First-principles data

D019 Ir3W (P63/mmc) (600 K) was studied in r2SCAN meta-GGA, where its frequency at 50% cumulative lattice thermal conductivity equals 124 cm-1 and its frequency at 90% cumulative lattice thermal conductivity equals 163 cm-1.
Within r2SCAN meta-GGA, Sn2PdSr2O8 (C2/m) (300 K) is found to have a frequency at 50% cumulative lattice thermal conductivity of 56 cm-1 and a frequency at 90% cumulative lattice thermal conductivity of 140 cm-1.
Within r²SCAN+rVV10, BaAu2SnS4 (C2221) (at 300 K) is found to have a frequency at 50% cumulative lattice thermal conductivity of 26 cm-1 and a frequency at 90% cumulative lattice thermal conductivity of 63 cm-1.
ZnBaTe2O7 (Ama2) (600 K) was studied in r2SCAN meta-GGA, where its frequency at 50% cumulative lattice thermal conductivity equals 55 cm-1 and its frequency at 90% cumulative lattice thermal conductivity equals 301 cm-1.
Within r2SCAN meta-GGA, Sc2(TeO3)3 (P63/m) (at 300 K) is found to have a frequency at 50% cumulative lattice thermal conductivity of 31 cm-1 and a frequency at 90% cumulative lattice thermal conductivity of 136 cm-1.
GaCuLaSrO5 (Cm) (300 K) was studied in r2SCAN meta-GGA, where its frequency at 50% cumulative lattice thermal conductivity equals 53 cm-1 and its frequency at 90% cumulative lattice thermal conductivity equals 286 cm-1.
Ga2TeS2 (Cc) (at 300 K) was studied in r²SCAN+rVV10, where its frequency at 50% cumulative lattice thermal conductivity equals 32 cm-1 and its frequency at 90% cumulative lattice thermal conductivity equals 67 cm-1.
Within r2SCAN meta-GGA, CdLaSbO (P4/nmm) (300 K) is found to have a frequency at 50% cumulative lattice thermal conductivity of 35 cm-1 and a frequency at 90% cumulative lattice thermal conductivity of 270 cm-1.
TiAu2Cs2Te4 (C222) (300 K) was studied in r²SCAN+rVV10, where its frequency at 50% cumulative lattice thermal conductivity equals 17 cm-1 and its frequency at 90% cumulative lattice thermal conductivity equals 35 cm-1.
Al2SiSe (I-42d) (300 K) was studied in r2SCAN meta-GGA, where its frequency at 50% cumulative lattice thermal conductivity equals 63 cm-1 and its frequency at 90% cumulative lattice thermal conductivity equals 131 cm-1.
Within r²SCAN+U, MnCs2F4 (I4/mmm) (300 K) is found to have a frequency at 50% cumulative lattice thermal conductivity of 35 cm-1 and a frequency at 90% cumulative lattice thermal conductivity of 205 cm-1.
Al3Fe (P42/mnm) (300 K) was studied in r2SCAN meta-GGA, where its frequency at 50% cumulative lattice thermal conductivity equals 81 cm-1 and its frequency at 90% cumulative lattice thermal conductivity equals 225 cm-1.
Within r2SCAN meta-GGA, MnSr2N3 (P-1) (600 K) is found to have a frequency at 50% cumulative lattice thermal conductivity of 58 cm-1 and a frequency at 90% cumulative lattice thermal conductivity of 180 cm-1.
Within r2SCAN meta-GGA, SrTcO3 (Pnma) (at 300 K) is found to have a frequency at 50% cumulative lattice thermal conductivity of 81 cm-1 and a frequency at 90% cumulative lattice thermal conductivity of 382 cm-1.
Gd3AlVS7 (P63) (at 600 K) was studied in r2SCAN meta-GGA, where its frequency at 50% cumulative lattice thermal conductivity equals 36 cm-1 and its frequency at 90% cumulative lattice thermal conductivity equals 120 cm-1.
Within r2SCAN meta-GGA, AlCu3 (Pmmn) (300 K) is found to have a frequency at 50% cumulative lattice thermal conductivity of 86 cm-1 and a frequency at 90% cumulative lattice thermal conductivity of 144 cm-1.